Calculations on ZrTiRu in P4/nmm with DFT-r2SCAN yield a conventional cell volume of 102.8 Å³, a number of formula units Z of 2 and a volume per atom of 17.14 Å³.

With PET-OMat-S (machine-learned potential), we obtain for MgHg2Zn2Se5 in C222_1 a conventional cell volume of 1081 Å³ and a number of formula units Z of 4.

With r2SCAN+rVV10, we obtain for Ag3SbI6 in R3 a conventional cell volume (hexagonal axes) of 1117 Å³ and a number of formula units Z of 3.

With revPBE+D3, we obtain for HgCdSBr in Cmmm a conventional cell volume of 845.1 Å³ and a number of atoms in the cell of 32.

With optB86b-vdW, we obtain for Lu5Sn3 in P63/mcm a conventional cell volume (16 atoms) of 412.0 Å³ and a volume per atom of 25.75 Å³.

Calculations on Cr3MnP4O16 in Pm with PBE+U yield a conventional cell volume of 275.3 Å³ and a number of formula units Z of 1.

With DFT-PBEsol, we obtain for PbZrO3 in P4mm a conventional cell volume (Z = 1) of 72.11 Å³.

With PET-OMat-S (machine-learned potential), we obtain for AlBN2 in R3m a conventional cell volume (hexagonal axes, 12 atoms) of 100.1 Å³.

Calculations on S18Cl2 in C2 with r2SCAN+D4 yield a conventional cell volume of 1069 Å³ and a number of atoms in the cell of 40.

Calculations on cristobalite-type GeO2 in P4_12_12 with DFT-r2SCAN yield a conventional cell volume of 176.6 Å³ and a number of formula units Z of 4.

Calculations on Cs2RbKF4 in P2/m with r2SCAN+D3(BJ) yield a conventional cell volume of 186.8 Å³ and a number of atoms in the cell of 8.

With DFT-PBE, we obtain for Ca2TiSnO6 in Pmm2 a conventional cell volume of 130.7 Å³, a number of atoms in the cell of 10 and a volume per atom of 13.07 Å³.

With PET-OMAD-S (machine-learned potential), we obtain for Ga2AlP3 in P3m1 a conventional cell volume of 121.4 Å³, a number of formula units Z of 1 and a volume per atom of 20.23 Å³.

With DFT-r2SCAN, we obtain for Sr2Ni2SiGe5 in Amm2 a conventional cell volume of 373.2 Å³ and a number of atoms in the cell of 20.

Calculations on Ga2Te5 in I4/m with AM05 yield a conventional cell volume of 437.6 Å³ and a number of formula units Z of 2.

Calculations on FeCo2Pd3 in Cmmm with DFT-r2SCAN yield a conventional cell volume of 160.6 Å³ and a number of formula units Z of 2.

Calculations on Ba2SrBi2 in P-3m1 with DFT-r2SCAN yield a conventional cell volume (Z = 1) of 225.6 Å³.

With r2SCAN+rVV10, we obtain for InS in P63mc a conventional cell volume of 210.7 Å³ and a number of atoms in the cell of 8.

With DFT-r2SCAN, we obtain for stannite Cu2ZnGeS4 in I-42m a conventional cell volume of 296.3 Å³ and a number of formula units Z of 2.

Calculations on CuAgAl10 in C2/m with MACE-MPA-0 (machine-learned potential) yield a conventional cell volume (Z = 2) of 386.5 Å³ and a volume per atom of 16.10 Å³.

Calculations on TmIrGa in Pnma with DFT-r2SCAN yield a conventional cell volume of 219.4 Å³, a number of formula units Z of 4 and a volume per atom of 18.28 Å³.

With DFT-r2SCAN, we obtain for Mn4Co3Al in Im-3m a conventional cell volume of 193.0 Å³, a number of formula units Z of 2 and a volume per atom of 12.06 Å³.

Calculations on UIrGe2 in Immm with DFT-r2SCAN yield a conventional cell volume of 616.6 Å³ and a number of atoms in the cell of 32.

With DFT-r2SCAN, we obtain for CeNiAl4 in Cmcm a conventional cell volume (Z = 4) of 424.1 Å³ and a volume per atom of 17.67 Å³.